When scandium orthotantalate in Pnc2 is calculated with PBE, the volume of the conventional unit cell (12 atoms) is 142.9 Å³ and the volume per atom is 11.91 Å³.
When LuScSi₂O₇ in C2 is calculated with PBEsol, the unit cell volume (22 atoms) is 261.6 Å³.
We ran MACE-MPA-0 (machine-learned potential) on Y₅SiSe₄ in I4/m and found that its volume of the conventional unit cell is 486.3 Å³, its number of atoms in the cell is 20 and its volume per atom is 24.31 Å³.
When the hafnium tin telluride Hf₃SnTe₄ in I4mm is calculated with rVV10, the unit cell volume is 438.9 Å³ and the number of atoms in the cell is 16.
When ordered Cd₀.₅Mg₀.₅Te in P3m1 is calculated with PBE, the volume of the unit cell (4 atoms) is 141.8 Å³.
When ytterbium orthoarsenate in I4₁/amd is calculated with MACE-MPA-0 (machine-learned potential), the unit cell volume (Z = 4) is 341.0 Å³.
We ran PBEsol on the Ir-Nb-Al compound Ir₂NbAl in Fm3̄m and found that its conventional cell volume (Z = 4) is 240.6 Å³.
We ran optB88-vdW on the Zn-Al compound ZnAl in R3̄m and found that its volume of the unit cell (hexagonal axes) is 97.38 Å³, its number of atoms in the cell is 6 and its volume per atom is 16.23 Å³.
We ran PBEsol on bcc elemental barium and found that its cell volume V is 116.4 Å³, its number of atoms in the cell is 2 and its volume per atom is 58.18 Å³.
When the Mo-Rh-Al compound MoRh₃Al₂ in P4/mmm is calculated with HSE06, the unit cell volume is 80.65 Å³ and the number of formula units Z is 1.
When rock-salt rubidium fluoride in Fm3̄m is calculated with PBE+D3, the volume of the conventional unit cell (8 atoms) is 184.6 Å³.
When copper(I) chromite in Cmcm is calculated with MACE-MPA-0 (machine-learned potential) (remark: doubtful: it relaxed to a cell whose proportions differ from the given one's by over 8%), the cell volume V (16 atoms) is 184.2 Å³ and the volume per atom is 11.51 Å³.
When Cu₃AsS₄ in Pm is calculated with PET-OMAD-S (machine-learned potential), the cell volume V (Z = 1) is 144.3 Å³.
When Ba2Si in Fm-3m is calculated with SevenNet-l3i5 (machine-learned potential), the unit cell volume (Z = 4) is 526.5 Å³ and the volume per atom is 43.88 Å³.
We ran LDA on ordered Zr₀.₂₅Ti₀.₇₅O₂ in C2/m and found that its volume of the unit cell is 256.2 Å³, its number of atoms in the cell is 24 and its volume per atom is 10.68 Å³.
When the indium gallium aluminum arsenide InGa₃Al₂As₆ in C2 is calculated with PBEsol, the unit cell volume is 565.1 Å³, the number of atoms in the cell is 24 and the volume per atom is 23.54 Å³.
We ran PET-OMat-S (machine-learned potential) on Zr3Au2Zn4 in C2/m and found that its unit-cell volume is 318.0 Å³, its number of atoms in the cell is 18 and its volume per atom is 17.67 Å³.
We ran HSE06 on NaLiSrSiO₄ in I4̄ and found that its unit cell volume is 191.6 Å³ and its number of formula units Z is 2.
When the hafnium gallium lead arsenide Hf₄GaPbAs₆ in I4̄2m is calculated with rev-vdW-DF2, the unit-cell volume (24 atoms) is 483.3 Å³.
When Hf₄MoC₃N₂ in R3̄m is calculated with r2SCAN, the volume of the unit cell (hexagonal axes) is 350.7 Å³ and the number of formula units Z is 3.
When the Ca-Pd-Bi compound Ca₃Pd₄Bi₂ in C2/m is calculated with r2SCAN, the cell volume is 425.9 Å³ and the number of formula units Z is 2.
We ran PBEsol on the strontium indium oxide Sr₃InO in Pm3̄m and found that its unit-cell volume (5 atoms) is 136.1 Å³.
When the Mg-Rh-Cu-Au compound MgRhCuAu in F4̄3m is calculated with r2SCAN, the unit-cell volume (Z = 4) is 231.7 Å³ and the volume per atom is 14.48 Å³.
We ran r²SCAN+rVV10 on C15 HfZn2 in Fd-3m and found that its unit-cell volume (24 atoms) is 382.1 Å³ and its volume per atom is 15.92 Å³.
We ran rev-vdW-DF2 on the indium aluminum arsenide InAl₃As₄ in P2/m and found that its unit cell volume is 162.0 Å³ and its number of formula units Z is 1.
We ran PBEsol on the Cu-Hf compound CuHf in Pm3̄m and found that its volume of the conventional unit cell is 32.50 Å³ and its number of formula units Z is 1.
We ran rev-vdW-DF2 on RuSe4 in C2/m and found that its unit-cell volume (10 atoms) is 212.3 Å³.
We ran r2SCAN on zinc hexafluorostannate in R3̄ and found that its unit-cell volume (hexagonal axes, 24 atoms) is 318.7 Å³.
When Y₄PS₃ in Pm3̄m is calculated with LDA, the volume of the unit cell (Z = 1) is 161.5 Å³.
We ran r2SCAN on Mg₂PSe in Cm and found that its unit-cell volume (Z = 4) is 386.7 Å³.
When Zn₂SiS₄ in Pc is calculated with PBE, the unit-cell volume (Z = 2) is 291.9 Å³ and the volume per atom is 20.85 Å³.
We ran HSE06 on ZnGeAsP in I212121 and found that its conventional cell volume is 342.2 Å³, its number of atoms in the cell is 16 and its volume per atom is 21.39 Å³.